First-principles data

## CaY<sub>8</sub> (No. 139)
r2SCAN meta-GGA results
unit cell volume: 612.2 Å³
number of atoms in the cell: 18

## ZnCdSn<sub>2</sub>As<sub>2</sub>P<sub>2</sub> (No. 1)
optB88-vdW results
unit cell volume: 213.3 Å³
number of formula units Z: 1

## Cs<sub>3</sub>CuZnTe<sub>2</sub>I<sub>2</sub> (No. 119)
r2SCAN meta-GGA results
volume of the unit cell: 681.5 Å³
number of atoms in the cell: 18

## thallium bismuth selenide (No. 166)
r2SCAN meta-GGA results
unit-cell volume (hexagonal axes): 361.9 Å³
number of formula units Z: 3

## calcium digermanide (No. 164)
PBE+D3(BJ) results
unit cell volume (Z = 1): 68.07 Å³
volume per atom: 22.69 Å³

## V<sub>4</sub>Mn<sub>3</sub>Ru (No. 47)
MACE-MPA-0 (machine-learned potential) results
unit-cell volume (8 atoms): 98.45 Å³
volume per atom: 12.31 Å³

## Mo<sub>2</sub>Ru<sub>3</sub>Ag<sub>3</sub> (No. 38)
DFT (PBEsol) results
cell volume V (16 atoms): 239.7 Å³

## Ba2PVO6 (P4/mmm)
PET-OMat-S (machine-learned potential) results
conventional cell volume: 127.3 Å³
number of atoms in the cell: 10
volume per atom: 12.73 Å³